a-HfO2/crystalline MoTaC2 interface
functional: r2SCAN
remark: a learned potential made the glass; this method failed its lab check
gate electrode EWF: 4.101 eV

a-ZrO2/crystalline CuPt interface
functional: r2SCAN
remark: a learned potential made the glass; this method failed its lab check
gate electrode EWF: 5.133 eV

a-ZrO2/largely disordered Cd3Lu interface, with 4.5 O/nm² at the interface
functional: r2SCAN
remark: a learned potential made the glass; this method failed its lab check
gate electrode EWF: 3.924 eV

a-HfO2/Re3Ti interface
functional: r2SCAN
remark: a learned potential made the glass; this method failed a lab check: effective work function on HfO₂
gate electrode EWF: 3.843 eV